Simulation summary

When CoCu₂O₃ [Cmmm] is calculated with r²SCAN (remark: not the ground state), the DOS near E_F (about ±0.2 eV) is 0.400 states/eV per atom, the spin polarization near the Fermi level is -11.13 % and the largest on-site spin moment is 2.601 Bohr magnetons. We ran GGA-PBEsol on Zr₂NbN₃ [Immm] and found that its DOS near E_F (about ±0.2 eV) is 0.347 states/eV per atom, its direction-averaged Drude plasma frequency is 7.765 eV and its directionally averaged resistivity–mean free path product is 7.193 10⁻¹⁶ Ω m². We ran revTPSS on RuZrNbN₂ [R3m] and found that its DOS near E_F (about ±0.2 eV) is 0.545 states/eV per atom. We ran GGA-PBEsol on the (110) surface of IrNiCu4 [P4/mmm] (9.2 Å film) and found that its DOS near E_F (about ±0.2 eV) is 1.084 states/eV per atom. We ran r²SCAN on Ca₂Co₃NiSi₄ [C222] and found that its DOS near E_F (about ±0.2 eV) is 0.490 states/eV per atom. We ran LDA on Ag₆ZnGa [P4/mmm] and found that its DOS near E_F (about ±0.2 eV) is 0.303 states/eV per atom. When KLiHgAs [R3m] is calculated with GGA-PBEsol, the DOS near E_F (about ±0.2 eV) is 0.640 states/eV per atom and the mean carrier speed at the Fermi energy is 2.943 10⁵ m/s. We ran MS-PBEl on SrAuGa6 [P4/mmm] and found that its DOS near E_F (about ±0.2 eV) is 0.272 states/eV per atom. We ran rev-vdW-DF2 on Sc₄As₃Se [Cmmm] and found that its DOS near E_F (about ±0.2 eV) is 0.254 states/eV per atom. When SrMgScPt₂ [I4̄m2] is calculated with r²SCAN, the DOS near E_F (about ±0.2 eV) is 0.433 states/eV per atom. We ran r²SCAN+SOC on ScIr₂In [Fm3̄m] and found that its DOS near E_F (about ±0.2 eV) is 0.179 states/eV per atom. We ran GGA-PBEsol on Hf₂Mn₃Ga [R3̄m] (at 10 GPa) and found that its DOS near E_F (about ±0.2 eV) is 0.909 states/eV per atom. We ran LAK on Be2Ta [P6/mmm] (on the lattice of Be2Zr) and found that its DOS near E_F (about ±0.2 eV) is 0.360 states/eV per atom and its mean carrier speed at the Fermi energy is 5.501 10⁵ m/s. We ran rev-vdW-DF2 on Mg₅Sc₃ [I4/mmm] and found that its DOS near E_F (about ±0.2 eV) is 0.924 states/eV per atom. We ran GGA-PBEsol on CaNiGe [P4/nmm] and found that its DOS near E_F (about ±0.2 eV) is 0.716 states/eV per atom, its direction-averaged Drude plasma frequency is 4.242 eV, its intraband plasma frequency ω_p (E ∥ ab) is 4.754 eV, its free-carrier plasma energy in the c direction is 2.961 eV, its directionally averaged resistivity–mean free path product is 11.80 10⁻¹⁶ Ω m² and its bulk resistivity × MFP, basal plane is 9.290 10⁻¹⁶ Ω m². We ran GGA-PBEsol on MgPdGa(100) surface [I4mm] (film thickness 8.1 Å) and found that its DOS near E_F (about ±0.2 eV) is 0.352 states/eV per atom. We ran r²SCAN+SOC on Ti₂ZrRuN₄ [P6̄m2] (at 3 GPa) and found that its DOS near E_F (about ±0.2 eV) is 0.712 states/eV per atom. When VIr [Pmma] (lattice fixed to that of CrIr) is calculated with r²SCAN, the DOS near E_F (about ±0.2 eV) is 1.169 states/eV per atom and the mean carrier speed at the Fermi energy is 3.163 10⁵ m/s. When YPd₃Al₂ [P6/mmm] is calculated with BEEF-vdW, the DOS near E_F (about ±0.2 eV) is 0.574 states/eV per atom. When PtPdSi [Amm2] is calculated with LDA+SOC, the DOS near E_F (about ±0.2 eV) is 0.221 states/eV per atom. When Hf2VW [Fm-3m] (on the lattice of Nb2VW) is calculated with GGA-PBEsol, the DOS near E_F (about ±0.2 eV) is 1.467 states/eV per atom, the mean carrier speed at the Fermi energy is 4.142 10⁵ m/s, the spin polarization near the Fermi level is -11.01 % and the largest on-site spin moment is 1.438 Bohr magnetons. When In₂C [P6₃/mmc] is calculated with r²SCAN+SOC, the DOS near E_F (about ±0.2 eV) is 0.058 states/eV per atom. We ran vdW-DF-C09 on Ti₂RuAl₃ [P3m1] and found that its DOS near E_F (about ±0.2 eV) is 0.953 states/eV per atom. When UCuO₄(010) surface [P2₁/c] (film thickness 9.9 Å) is calculated with GGA-PBEsol, the DOS near E_F (about ±0.2 eV) is 0.604 states/eV per atom. We ran HSE on IrCu₄Al₂ [R3̄m] and found that its DOS near E_F (about ±0.2 eV) is 0.273 states/eV per atom. When Tl₃BiTe₄ [I4/mmm] is calculated with mBEEF, the DOS near E_F (about ±0.2 eV) is 0.458 states/eV per atom. When SnPbSi [P-3m1] is calculated with AM05, the DOS near E_F (about ±0.2 eV) is 0.267 states/eV per atom. We ran rVV10 on a 2D form of Ti₂PS₂ [R3̄m] (2L) and found that its DOS near E_F (about ±0.2 eV) is 0.511 states/eV per atom. When In₃AlN₃Sb [P3m1] is calculated with HSE, the DOS near E_F (about ±0.2 eV) is 0.113 states/eV per atom. We ran GGA-PBEsol on TiCuB [P3̄m1] (biaxially strained by +3% in the (0001) plane) (remark: doubtful: the average over energy may be far from the value at the Fermi level itself, and can even change the other way) and found that its DOS near E_F (about ±0.2 eV) is 0.432 states/eV per atom. We ran r²SCAN+D3(BJ) on 3R-NbSe2 [R3m] (+1% biaxial strain in the (0001) plane) and found that its DOS near E_F (about ±0.2 eV) is 0.957 states/eV per atom, its mean carrier speed at the Fermi energy is 2.271 10⁵ m/s, its elastic strain energy is 2.910 meV atom⁻¹ and its mean in-plane stress (negative in compression) is 1.941 GPa. We ran LDA (VWN) on TiRuRhB [F4̄3m] and found that its DOS near E_F (about ±0.2 eV) is 0.129 states/eV per atom.